DFT results

compound & symmetry & method & result \\
\hline
PbSbO$_2$I & Cmcm & PBE0 & conventional cell volume 443.0 Å³; number of formula units Z 4 \\
Ag$_2$MgC$_2$O$_6$ & P$\bar{1}$ & SevenNet-l3i5 (machine-learned potential) & conventional cell volume 127.4 Å³; number of atoms in the cell 11; volume per atom 11.58 Å³ \\
indium antimonide-I & - & PET-MAD-S 1.6 (machine-learned potential) & conventional cell volume (8 atoms) 279.8 Å³ \\
Cs3MgCl5 & I4/mcm & r²SCAN & conventional cell volume 1273 Å³; number of atoms in the cell 36; volume per atom 35.35 Å³ \\
TaCo$_4$Au & F$\bar{4}$3m & EAM (force field) & conventional cell volume (Z = 4) 314.8 Å³; volume per atom 13.12 Å³ \\
Cu$_2$NiZrO$_4$ & P2/m & GGA-PBEsol & conventional cell volume 95.87 Å³; number of formula units Z 1 \\
wurtzite aluminum antimonide & P6$_3$mc & MACE-MPA-0 (machine-learned potential) & conventional cell volume (Z = 2) 119.8 Å³; volume per atom 29.94 Å³ \\
CdZn$_3$O$_4$ & P3m1 & HSE & conventional cell volume 103.5 Å³; number of atoms in the cell 8 \\
PbSnSeTe & P2$_1$/m & vdW-DF-cx & conventional cell volume 239.8 Å³; number of atoms in the cell 8 \\
AlSiGeNbO$_8$ & I$\bar{4}$m2 & r²SCAN & conventional cell volume 243.3 Å³; number of atoms in the cell 24 \\
Cs2PtCl3I3 & R3m & SevenNet-l3i5 (machine-learned potential) & conventional cell volume (hexagonal axes) 1070 Å³; number of formula units Z 3 \\
NbTiMo$_4$ & Cmm2 & GGA-PBEsol & conventional cell volume 188.1 Å³; number of atoms in the cell 12 \\
Si3Ge & P-4m2 & DFT-LDA & conventional cell volume 81.28 Å³; number of formula units Z 1; volume per atom 20.32 Å³ \\
Na$_7$BiO$_6$ & C2/m & r²SCAN & conventional cell volume 385.3 Å³; number of atoms in the cell 28 \\
W$_2$Fe$_3$P & P6$_3$/mmc & GGA-PBEsol & conventional cell volume (12 atoms) 140.2 Å³ \\
Ta$_4$W & I4/m & PET-OMat-S (machine-learned potential) & conventional cell volume (Z = 2) 178.2 Å³ \\
NiAu7Zn4 & P-1 & r²SCAN & conventional cell volume 193.0 Å³; number of atoms in the cell 12; volume per atom 16.08 Å³ \\
YPtAg & P2$_1$/m & HSE & conventional cell volume (6 atoms) 123.2 Å³ \\
Li4MgRhO6 & C2 & r²SCAN & conventional cell volume (Z = 2) 211.9 Å³ \\
CaNi2P2 & I4/mmm & r²SCAN & conventional cell volume 140.8 Å³; number of atoms in the cell 10 \\
Ti$_2$Ni$_3$Pd$_3$ & Pmmm & r²SCAN & conventional cell volume 105.1 Å³; number of atoms in the cell 8 \\
FeRh5Ga4 & R-3m & r²SCAN & conventional cell volume (hexagonal axes, 30 atoms) 403.8 Å³; volume per atom 13.46 Å³ \\
Sr$_2$BeSi & P6$_3$/mmc & r2SCAN+rVV10 & conventional cell volume 237.0 Å³; number of formula units Z 2; volume per atom 29.62 Å³ \\
Rb$_2$SeBr$_4$ & P4/mmm & r2SCAN+rVV10 & conventional cell volume 257.2 Å³; number of formula units Z 1 \\
Ca$_6$Pt$_2$In & Immm & r²SCAN & conventional cell volume (Z = 4) 1040 Å³ \\
Na$_6$AgAuO$_2$ & Fm$\bar{3}$m & GGA-PBEsol & conventional cell volume (40 atoms) 764.7 Å³; volume per atom 19.12 Å³ \\
T-yttrium niobate & - & GGA-PBEsol & conventional cell volume 290.7 Å³; number of formula units Z 4 \\
SrIn$_2$Bi$_2$ & P6$_3$/mmc & GGA-PBEsol & conventional cell volume 353.2 Å³; number of atoms in the cell 10 \\
MoAl & Fd$\bar{3}$m & r²SCAN & conventional cell volume 238.2 Å³; number of formula units Z 8; volume per atom 14.89 Å³ \\
TiMo$_2$Si$_2$C$_5$ & P3m1 & PET-OMAD-S (machine-learned potential) & conventional cell volume (Z = 1) 117.4 Å³ \\
Zr6CBi & R-3 & SevenNet-0 (machine-learned potential) & conventional cell volume (hexagonal axes) 525.3 Å³; number of atoms in the cell 24 \\
Pb$_2$ZnGe$_2$O$_7$ & P$\bar{4}$2$_1$m & SevenNet-0 (machine-learned potential) & conventional cell volume (Z = 2) 380.8 Å³ \\